DFT results

NbMnIrAl in F4̄3m was studied in PBEsol+DMFT, where its electronic specific-heat coefficient γ equals 0.776 mJ/(mol K²).

Within PBEsol+DMFT, VAgSi₂ in P4/mmm is found to have an electronic specific-heat coefficient γ of 6.472 mJ/(mol K²).

Within PBEsol+DMFT, LaFePdSb₂ in P4/nmm is found to have an electronic specific-heat coefficient γ of 15.665 mJ/(mol K²).

Within PBEsol+DMFT, TaCo₄Cu in F4̄3m is found to have an electronic specific-heat coefficient γ of 40.776 mJ/(mol K²).

MoTaSeTe₃ in P3m1 was studied in PBEsol+DMFT, where its electronic specific-heat coefficient γ equals 9.126 mJ/(mol K²).

Zr₂Co₂Ag in Immm (+1.5% biaxial strain in (001), no Poisson relaxation) was studied in PBEsol+DMFT, where its electronic specific-heat coefficient γ equals 14.565 mJ/(mol K²).

BaPbNb2O6 in P4/mmm was studied in PBEsol+DMFT, where its electronic specific-heat coefficient γ equals 9.63 mJ/(mol K²).

Within PBEsol+DMFT, niobium gallium carbide MAX phase (Nb2GaC) ((112̄0) in-plane biaxial strain of -1.2%) is found to have an electronic specific-heat coefficient γ of 4.580 mJ/(mol K²).

Zr₂NbSi₂ in P4/mbm was studied in PBEsol+DMFT, where its electronic specific-heat coefficient γ equals 4.530 mJ/(mol K²).

TaVCN in Imm2 was studied in PBEsol+DMFT, where its electronic specific-heat coefficient γ equals 8.812 mJ/(mol K²).

Co₂PtNi₃ in P3m1 was studied in PBEsol+DMFT, where its electronic specific-heat coefficient γ equals 115.98 mJ/(mol K²).

Within PBEsol+DMFT, the CoCu(101̄1) surface in R3̄m (t_film = 6.4 Å) is found to have an electronic specific-heat coefficient γ of 25.08 mJ/(mol K²).